Within PET-MAD-S 1.6 (machine-learned potential), As1 Nb1 P1 Ta1 (space group Imm2) is found to have a unit cell volume of 133.2 Å³ and a number of formula units Z of 2. Within GFN1-xTB (tight binding), wurtzite InAs (space group P63mc) is found to have a unit cell volume (4 atoms) of 112.4 Å³ and a volume per atom of 28.11 Å³. Within DFT (PBEsol), O3 W1 Zn1 (space group R-3c) is found to have a unit cell volume (hexagonal axes) of 316.1 Å³ and a number of atoms in the cell of 30. BaHoCo4O7 (space group Cmc21) was studied in PBE+U, where its unit cell volume (52 atoms) equals 725.9 Å³. Within r²SCAN+rVV10, Au2 Ga2 In1 (space group P-3m1) is found to have a unit cell volume (Z = 1) of 100.9 Å³. Ag4 Pt1 (space group R-3m) was studied in DFT (PBEsol), where its unit cell volume (hexagonal axes) equals 242.0 Å³ and its number of atoms in the cell equals 15. Within DFT (PBEsol), wurtzite GaP (space group P6_3mc) is found to have a unit cell volume of 80.26 Å³ and a number of formula units Z of 2. Within r2SCAN meta-GGA, O6 Ru1 Sr2 Ta1 (space group C2/m) is found to have a unit cell volume (Z = 2) of 251.6 Å³. Within r²SCAN+U, Sr3FeRhO7 (space group I4mm) is found to have a unit cell volume of 307.9 Å³ and a number of formula units Z of 2. As5 Ca4 Sn3 (space group Cm) was studied in BEEF-vdW, where its unit cell volume equals 622.5 Å³ and its number of atoms in the cell equals 24. Y3InGa (space group Fmm2) was studied in r2SCAN meta-GGA, where its unit cell volume (160 atoms) equals 4302 Å³ and its volume per atom equals 26.89 Å³. Bi2 C4 K6 O16 S1 (space group Fd-3) was studied in r2SCAN meta-GGA, where its unit cell volume equals 3736 Å³ and its number of atoms in the cell equals 232. Within r²SCAN+U, Mn1 O6 Sb1 Sr2 (space group I4/m) is found to have a unit cell volume of 249.8 Å³ and a number of formula units Z of 2. Within r2SCAN meta-GGA, Au5 Hf12 Os9 (space group Cmmm) is found to have a unit cell volume of 911.6 Å³, a number of atoms in the cell of 52 and a volume per atom of 17.53 Å³. Cd5S3Te2 (space group I-4m2) was studied in rev-vdW-DF2, where its unit cell volume equals 597.8 Å³ and its number of formula units Z equals 2. Sr (space group Im-3m) was studied in r2SCAN meta-GGA, where its unit cell volume (2 atoms) equals 111.4 Å³. Ge1 Si4 Sn5 (space group Imm2) was studied in PET-MAD-S 1.6 (machine-learned potential), where its unit cell volume equals 550.6 Å³ and its number of formula units Z equals 2. Within BLYP+U, O6 Pb2 Sn1 Ti1 (space group P4/mmm) is found to have a unit cell volume (Z = 1) of 138.3 Å³. Within DFT-LDA, La3Rh2InGa2 (space group Amm2) is found to have a unit cell volume of 361.6 Å³ and a number of formula units Z of 2. Ru5Ir7 (space group Cm) was studied in r2SCAN meta-GGA, where its unit cell volume equals 333.8 Å³, its number of formula units Z equals 2 and its volume per atom equals 13.91 Å³. Within r2SCAN meta-GGA, NiAs-type CuSn (space group P63/mmc) is found to have a unit cell volume of 74.32 Å³, a number of formula units Z of 2 and a volume per atom of 18.58 Å³. Fe2 Mo1 Rh1 (space group I4/mmm) was studied in DFT (PBEsol), where its unit cell volume equals 97.65 Å³ and its number of atoms in the cell equals 8. CsCl-type PbSe was studied in WC, where its unit cell volume (2 atoms) equals 50.75 Å³ and its volume per atom equals 25.38 Å³. Li2 Nb1 O6 Ta1 (space group Amm2) was studied in r2SCAN meta-GGA, where its unit cell volume (20 atoms) equals 279.4 Å³. YPd3B (space group Pm-3m) was studied in DFT-LDA, where its unit cell volume (5 atoms) equals 75.35 Å³. Cs4MgCd2BeAu4Te8 (space group C222) was studied in r²SCANh, where its unit cell volume equals 1454 Å³ and its number of atoms in the cell equals 40. Within r2SCAN meta-GGA, Mo6 Nb1 S8 (space group R-3) is found to have a unit cell volume (hexagonal axes) of 778.5 Å³, a number of formula units Z of 3 and a volume per atom of 17.30 Å³. K1 Na1 Rb1 Sb1 (space group P-3m1) was studied in HSE06 hybrid DFT, where its unit cell volume equals 317.9 Å³, its number of formula units Z equals 2 and its volume per atom equals 39.74 Å³. Ge2 V1 (space group Fddd) was studied in DFT (PBEsol), where its unit cell volume equals 344.4 Å³ and its number of formula units Z equals 8. Al1 Cu1 Ti1 (space group I4mm) was studied in r2SCAN meta-GGA, where its unit cell volume equals 85.64 Å³ and its number of atoms in the cell equals 6. Nb1 Sb1 Se4 (space group Cmmm) was studied in DFT (PBE), where its unit cell volume (Z = 2) equals 336.0 Å³ and its volume per atom equals 28.00 Å³. Within PET-OMat-S (machine-learned potential), Cu6 Pt1 Tl1 (space group P-6m2) is found to have a unit cell volume (Z = 1) of 110.4 Å³.